Calculated properties

Q: What does r2SCAN+rVV10 give for YZr₄N₄ (No. 87)?
A: The magnetic moment is 0.00 μB/formula unit.

Task: estimate the DFT-r2SCAN result for Dy₁₀GeSi₉O₃₄ (No. 8) (remark: 4f moments left out).
Answer: magnetic moment 0.00 μB/formula unit

Task: estimate the DFT-PBEsol result for SmPt₃Al₉ (No. 155) (remark: 4f moments left out).
Answer: magnetic moment 0.00 μB/formula unit

Q: What does r2SCAN+U give for Li₄MnHfO₆ (No. 5)?
A: The magnetic moment is 3.0 μB/formula unit.